crystal; space group; system; theory; full-matrix-element hole mobility along the axis where it is largest [cm²/(V s)]; product of the hole mobility and the 3/2 power of the relative DOS effective mass [cm²/(V s)]; momentum scattering time of holes [fs]; magnitude of the Seebeck coefficient at a hole concentration of 10¹⁸ cm⁻³ in that model [uV/K]; ρ_acoustic/ρ_total for holes, to the nearest 5% [%]; hole density-of-states effective mass (HSE06 bands) [mₑ]
GeSi4S6; F-43m; carriers: both; PBEsol, with HSE06's band energies; 8; 51; 11; 600; 10; 3.48